First-principles data

cubic AlAsO<sub>4</sub> (#216) | PET-OMat-S (machine-learned potential) | unit cell volume (24 atoms): 493.6 Å³
monoclinic ZnTa<sub>2</sub>O<sub>5</sub> (#14) | r²SCAN | volume of the unit cell (Z = 8): 815.4 Å³ | volume per atom: 12.74 Å³
cubic Sr<sub>2</sub>MnTeO<sub>6</sub> (#225) | r2SCAN+U | conventional cell volume: 521.6 Å³ | number of formula units Z: 4
trigonal CdZn<sub>5</sub>S<sub>4</sub>Se<sub>2</sub> (#156) | Stillinger-Weber (force field) | volume of the conventional unit cell (12 atoms): 258.6 Å³ | volume per atom: 21.55 Å³
monoclinic Cu<sub>2</sub>GaAlO<sub>4</sub> (#12) | PBE+U | volume of the unit cell: 175.1 Å³ | number of formula units Z: 2
tetragonal RuSbO4 (I4_1md) | LAK | unit cell volume (24 atoms): 279.1 Å³ | volume per atom: 11.63 Å³
orthorhombic BaGa<sub>2</sub>Se<sub>2</sub>Te<sub>2</sub> (#66) | HISS | volume of the unit cell (28 atoms): 915.1 Å³
sulvanite Cu<sub>3</sub>NbTe<sub>4</sub> (#215) | r2SCAN+SOC | unit cell volume: 211.9 Å³ | number of formula units Z: 1 | volume per atom: 26.49 Å³
tetragonal Y<sub>3</sub>CuAg<sub>2</sub> (#123) | PBEsol | unit cell volume (Z = 1): 132.1 Å³ | volume per atom: 22.02 Å³
tetragonal Sr<sub>6</sub>Si<sub>2</sub>NH (#87) | r²SCAN | unit cell volume (20 atoms): 539.4 Å³ | volume per atom: 26.97 Å³
ZrW24Mo7 (Fm-3m) | r²SCAN | cell volume (128 atoms): 2047 Å³
cubic CeN (#225) | PET-OMat (a learned potential that was trained on PBE), at its own relaxed structure and not DFT's | unit cell volume (8 atoms): 128.7 Å³
Ca2Mn2AsBr5 (P-3m1) | r2SCAN+U+rVV10 | cell volume (Z = 2): 593.2 Å³
orthorhombic ScMoC<sub>2</sub> (#59) | r²SCAN | conventional cell volume: 535.7 Å³ | number of atoms in the cell: 48 | volume per atom: 11.16 Å³
stannite CuZn2GaSe4 (I-42m) | HSE06+D3 | unit cell volume: 347.0 Å³ | number of atoms in the cell: 16 | volume per atom: 21.69 Å³
tetragonal Mg<sub>2</sub>ZrGa (#123) | r²SCAN | unit cell volume: 77.80 Å³ | number of formula units Z: 1 | volume per atom: 19.45 Å³